Simulation summary

crystal  space group  method  remark  result
Ni3SnPbS2  No. 166  RPBE  -  unit cell volume (hexagonal axes) 390.9 Å³; number of atoms in the cell 21
ilmenite-type lithium niobate  No. 148  r2SCAN meta-GGA  -  volume of the unit cell (hexagonal axes) 334.1 Å³; number of formula units Z 6
La2CCl2  No. 164  r2SCAN+D4  -  volume of the conventional unit cell 131.8 Å³; number of atoms in the cell 5
K3NaCu4Mo4N8  No. 119  PET-OMAD-S (machine-learned potential)  -  unit cell volume 633.4 Å³; number of formula units Z 2
YLu3B4  No. 8  DFT (PBEsol)  -  conventional cell volume 263.0 Å³; number of atoms in the cell 16; volume per atom 16.44 Å³
trigonal Te  P3221  PET-MAD-S 1.6 (machine-learned potential)  doubtful: it relaxed to a cell whose proportions differ from the given one's by over 8%  cell volume (3 atoms) 109.7 Å³
B1 uranium antimonide  -  HSE06 hybrid DFT  -  unit-cell volume 260.3 Å³; number of atoms in the cell 8; volume per atom 32.53 Å³
Zr2TaRh9  No. 164  DFT (PBEsol)  -  volume of the conventional unit cell (12 atoms) 175.8 Å³